Al3BN4 in P-43m, #215 was studied in PET-OMAD-S (machine-learned potential), where its volume of the conventional unit cell (8 atoms) equals 73.93 Å³.

Within HSE06, NbTi5 in Cmmm, #65 is found to have a volume of the conventional unit cell of 208.8 Å³, a number of atoms in the cell of 12 and a volume per atom of 17.40 Å³.